PET-OMAD-S (machine-learned potential) run on Zn₂SeTe (No. 156) finished: unit-cell volume = 100.7 Å³, number of formula units Z = 1
SevenNet-0 (machine-learned potential) run on HfZr3Pd2 (P4mm) finished: unit-cell volume = 120.8 Å³, number of formula units Z = 1
DFT (r2SCAN) run on PbHgSSe (R-3m) finished: unit cell volume (hexagonal axes) = 600.3 Å³, number of formula units Z = 6
MACE-MPA-0 (machine-learned potential) run on PdCo (No. 12) finished: cell volume = 107.4 Å³, number of formula units Z = 4, volume per atom = 13.43 Å³
DFT (r2SCAN) run on MnFe₂Si₃ (No. 65) finished: cell volume (Z = 2) = 158.9 Å³
DFT (r2SCAN) run on Ba2HgBr6 (R-3) finished: cell volume (hexagonal axes, 27 atoms) = 923.4 Å³
DFT-PBEsol run on BaSr₂Bi₂ (No. 164) finished: conventional cell volume (Z = 1) = 205.5 Å³, volume per atom = 41.09 Å³
DFT (LDA) run on InSnTe₂ (No. 123) finished: unit-cell volume (Z = 1) = 116.6 Å³
r2SCAN+U run on Rb₃NaMn₂O₈ (No. 164) finished: unit cell volume = 236.2 Å³, number of formula units Z = 1
r2SCAN+rVV10 run on GeMoSe₅ (No. 14) finished: volume of the conventional unit cell = 1492 Å³, number of atoms in the cell = 56
PET-OMat-S (machine-learned potential) run on In₄BSb₅ (No. 8) finished: unit cell volume = 641.9 Å³, number of formula units Z = 2, volume per atom = 32.09 Å³
r2SCAN+D3(BJ) run on In3Se4 (R-3m) finished: cell volume V (hexagonal axes) = 529.6 Å³, number of formula units Z = 3
PBE+D3(BJ) run on AsSe (P-3m1) finished: volume of the unit cell = 263.5 Å³, number of formula units Z = 6, volume per atom = 21.95 Å³
PET-MAD-S 1.6 (machine-learned potential) run on Ge₄SnTe₅ (No. 166) finished: conventional cell volume (hexagonal axes) = 832.8 Å³, number of atoms in the cell = 30
TM run on MgZr₃C (No. 221) finished: conventional cell volume = 95.85 Å³, number of atoms in the cell = 5
r2SCAN+D3(BJ) run on Tl₂Ga₂STe₃ (No. 156) finished: unit cell volume = 251.5 Å³, number of atoms in the cell = 8, volume per atom = 31.44 Å³
CHGNet 0.3.0 (machine-learned potential) run on Nb₃Ru (No. 225) finished: conventional cell volume = 271.6 Å³, number of formula units Z = 4
rev-vdW-DF2 run on W3MoS8 (Imm2) finished: cell volume V (24 atoms) = 431.0 Å³
DFT (r2SCAN) run on Cd₅AuAg₂ (No. 71) (remark: doubtful: two programs disagree under PBEsol) finished: unit cell volume (Z = 2) = 307.5 Å³
HSE06+D3 run on NbW2S5Cl (P-3m1) finished: volume of the unit cell (Z = 2) = 309.6 Å³
HSE06+D3 run on Rb₂YInCl₆ (No. 14) finished: unit cell volume (Z = 2) = 638.2 Å³
PBE+SOC run on zinc-blende ZnS (F-43m) finished: unit-cell volume (Z = 4) = 165.4 Å³
hybrid DFT (HSE06) run on potassium blue bronze (K₃Mo₁₀O₃₀) finished: unit cell volume (86 atoms) = 1250 Å³
r2SCAN+rVV10 run on 1T-tantalum carbosulfide finished: cell volume = 80.10 Å³, number of formula units Z = 1
PET-OMat-S (machine-learned potential) run on Ti₅RhAl₁₀ (No. 99) finished: unit cell volume = 251.7 Å³, number of atoms in the cell = 16, volume per atom = 15.73 Å³
PET-OMat-S (machine-learned potential) run on Ta6SnGe (Pm-3) finished: cell volume V = 145.3 Å³, number of formula units Z = 1
MACE-MPA-0 (machine-learned potential) run on NiFe (No. 166) finished: volume of the unit cell (hexagonal axes, 6 atoms) = 68.58 Å³
DFT-PBEsol run on CsHgBiBr₃Cl₃ (No. 1) (remark: doubtful: it relaxed to a cell whose proportions differ from the given one's by over 8%) finished: unit-cell volume = 344.7 Å³, number of formula units Z = 1
DFT (r2SCAN) run on K₈Hf₄Te₃F₁₈ (No. 176) finished: unit-cell volume (Z = 2) = 1210 Å³
rVV10 run on ScTi₃N₄ (No. 65) finished: cell volume = 162.5 Å³, number of formula units Z = 2
MACE-MPA-0 (machine-learned potential) run on VGa (No. 63) finished: unit cell volume (Z = 4) = 113.2 Å³, volume per atom = 14.15 Å³
mBEEF run on Pt₂Ag₃ (No. 139) finished: volume of the unit cell = 160.5 Å³, number of formula units Z = 2